monoclinic LaTiOsO₆ (P2/m)
functional: r2SCAN meta-GGA
unit cell volume: 239.4 Å³
number of atoms in the cell: 18

Mn3CoRh12 (P4/mmm)
functional: r2SCAN meta-GGA
cell volume: 217.4 Å³
number of formula units Z: 1
volume per atom: 13.59 Å³

tetragonal Ti₂SiSbTe₂ (P4̄m2)
functional: r2SCAN+rVV10
conventional cell volume: 123.1 Å³
number of atoms in the cell: 6
volume per atom: 20.52 Å³

Sc5Al3 (P4/mmm)
functional: r2SCAN meta-GGA
conventional cell volume (8 atoms): 166.0 Å³
volume per atom: 20.75 Å³

Na2MoO4 (I-42d)
functional: r2SCAN meta-GGA
unit cell volume: 468.4 Å³
number of atoms in the cell: 28
volume per atom: 16.73 Å³

orthorhombic Cs₂HgClBr₃ (Immm)
functional: DFT-LDA
cell volume (Z = 2): 495.6 Å³

triclinic C₆H₄BF₃N₂Se (P1̄)
functional: r2SCAN+rVV10
conventional cell volume (34 atoms): 381.1 Å³

tetragonal Tl₂SbBi (I4̄2d)
functional: r2SCAN meta-GGA
unit cell volume (Z = 4): 629.0 Å³

chalcopyrite ZnSiSb₂
functional: PET-OMat-S (machine-learned potential)
cell volume V: 453.6 Å³
number of formula units Z: 4

monoclinic TiPN₃ (C2/c)
functional: r2SCAN+rVV10
unit cell volume (Z = 8): 390.8 Å³

M'-LuTaO4 (P2/c)
functional: DFT (PBEsol)
conventional cell volume: 141.6 Å³
number of atoms in the cell: 12

orthorhombic LaSc₄P₄As (Imm2)
functional: SevenNet-l3i5 (machine-learned potential)
unit cell volume (20 atoms): 417.7 Å³
volume per atom: 20.89 Å³

monoclinic ordered Si₂.₅Ge₁.₅C (Cm)
functional: SOGGA
unit cell volume: 315.0 Å³
number of atoms in the cell: 20

WMo3S6Te2 (Imm2)
functional: PET-OMAD-S+D3(BJ) (machine-learned potential)
conventional cell volume: 437.1 Å³
number of formula units Z: 2
volume per atom: 18.21 Å³

orthorhombic Zr₂CdN (Cmcm)
functional: DFT (PBEsol)
unit cell volume: 264.5 Å³
number of formula units Z: 4
volume per atom: 16.53 Å³

orthorhombic MgB₄ (Pnma)
functional: vdW-DF-cx
unit cell volume: 179.0 Å³
number of atoms in the cell: 20

C7H4Br2S (P21/m)
functional: HSE06+D3(BJ)
unit cell volume (Z = 2): 389.5 Å³

cubic Ti₂TcIn (Fm3̄m)
functional: r2SCAN meta-GGA
unit cell volume: 266.2 Å³
number of atoms in the cell: 16
volume per atom: 16.64 Å³

tetragonal NaCaScF₆ (P4₂nm)
functional: r2SCAN meta-GGA
unit cell volume (18 atoms): 259.4 Å³

tetragonal Fe₂Zn₅ (P4/mbm)
functional: revTPSS
volume of the unit cell (14 atoms): 184.0 Å³
volume per atom: 13.14 Å³

trigonal ordered Mg₀.₅Zn₀.₅O (P3m1)
functional: DFT (PBE)
cell volume V: 49.11 Å³
number of atoms in the cell: 4

cubic SrF2 (Fm-3m)
functional: PET-MAD-S 1.6+D3(BJ) (machine-learned potential)
conventional cell volume: 192.7 Å³
number of atoms in the cell: 12
volume per atom: 16.06 Å³

trigonal InGa₅As₆ (P3m1)
functional: MACE-MPA-0+D3(BJ) (machine-learned potential)
cell volume: 286.5 Å³
number of atoms in the cell: 12

tetragonal PdSi (I4/mcm)
functional: DFT (PBEsol)
conventional cell volume: 309.2 Å³
number of formula units Z: 8

orthorhombic BaZnPtTe₃ (Pnma)
functional: r2SCAN meta-GGA
conventional cell volume (24 atoms): 738.5 Å³

antiperovskite Mn₃GaC
functional: MACE-MPA-0 (machine-learned potential)
volume of the conventional unit cell: 57.74 Å³
number of atoms in the cell: 5

orthorhombic Hf₂ZnN (Cmcm)
functional: r2SCAN meta-GGA
cell volume (Z = 4): 238.7 Å³
volume per atom: 14.92 Å³

monoclinic InGaV₂O₈ (C2/m)
functional: DFT (PBEsol)
volume of the unit cell: 300.5 Å³
number of formula units Z: 2
volume per atom: 12.52 Å³

tetragonal PtAu (P4/mmm)
functional: EAM (force field)
volume of the conventional unit cell: 101.2 Å³
number of formula units Z: 3

tetragonal GaGe₂Sb (I4̄2d)
functional: PET-OMat-S (machine-learned potential)
volume of the unit cell: 435.6 Å³
number of atoms in the cell: 16

Ti12O7 (P312)
functional: r2SCAN meta-GGA
unit cell volume (Z = 1): 219.6 Å³
volume per atom: 11.56 Å³

Ni5Au (P4/mmm)
functional: EAM (force field)
volume of the conventional unit cell (Z = 1): 71.88 Å³